DFT results

Compound & Space group & System & Functional & Remark & Result \\
\hline
orthorhombic Ga$_{2}$S$_{3}$ & Imm2 & Zn$_\text{Ga}$ & r2SCAN with HSE06 band edges & further charges may be stable & number of unpaired spins in charge state 0 1; number of unpaired spins in charge state -1 0.00 \\
orthorhombic ZrTa$_{2}$Pd$_{3}$Zn$_{6}$ & Imm2 & - & r2SCAN & - & formation energy -0.26 eV per atom \\
trigonal PdAuSb$_{2}$(10-10) & P-3m1 & 7.4-Å-thick slab & WC & - & DOS near E$_{F}$ (about ±0.2 eV) 0.524 states/eV per atom \\
cubic CaCr$_{2}$Al$_{20}$ & Fd-3m & - & r2SCAN & - & shortest Cr–Al bond length 2.55 Å; first-neighbor distance r(Al–Al) 2.70 Å; shortest Ca–Al bond length 3.11 Å \\